{"compound": "monoclinic La5Co4", "space_group": "C2/m, #12", "method": "DFT-r2SCAN", "elastic constant (C11) [GPa]": 38.4, "elastic constant (C12) [GPa]": 22.9, "elastic constant (C13) [GPa]": 17.7, "elastic constant (C22) [GPa]": 66.4, "elastic constant (C23) [GPa]": 22.1, "elastic constant (C33) [GPa]": 57.7}
{"compound": "SnO2", "space_group": "Pnma", "method": "DFT-r2SCAN", "mean Bader charge (Sn) [e]": 2.57, "mean Bader charge (O) [e]": -1.29}